| crystal | symmetry | theory | result |
|---|---|---|---|
| Se2 Te2 Ti1 W1 | #156 | LDA | unit cell volume 132.4 Å³; number of formula units Z 1; volume per atom 22.06 Å³ |
| BeHfSe3 | Cmc21 | rev-vdW-DF2 | unit cell volume (Z = 4) 454.6 Å³ |
| As2 Ga3 In1 Sb2 | #38 | r2SCAN | unit cell volume 436.0 Å³; number of atoms in the cell 16; volume per atom 27.25 Å³ |
| Ge2 Lu2 O7 | #12 | HSE06 | unit cell volume (Z = 2) 301.7 Å³ |
| Al2 Ga1 Pd2 | #164 | SevenNet-l3i5 (machine-learned potential) | unit cell volume 82.91 Å³; number of atoms in the cell 5 |
| K1 O2 Y1 | #166 | MACE-MPA-0 (machine-learned potential) | unit cell volume (hexagonal axes, Z = 3) 199.6 Å³ |
| LaGaBi2O6 | R3 | MACE-MPA-0+D3(BJ) (machine-learned potential) | unit cell volume (hexagonal axes, Z = 3) 446.5 Å³ |
| orthorhombic InS | - | PBEsol | unit cell volume (8 atoms) 184.5 Å³; volume per atom 23.06 Å³ |
| Cr2 Ni1 S2 Se2 | #12 | r²SCAN+rVV10 | unit cell volume 241.1 Å³; number of formula units Z 2 |
| Br6 Cs2 Ni1 | #225 | r²SCAN+rVV10 | unit cell volume 1145 Å³; number of atoms in the cell 36 |
| K1 O3 Ru1 | #194 | r²SCANh | unit cell volume (Z = 2) 152.0 Å³ |
| Ni3Sn2Ir4Te6 | P-3m1 | r²SCAN+rVV10 | unit cell volume 300.5 Å³; number of formula units Z 1 |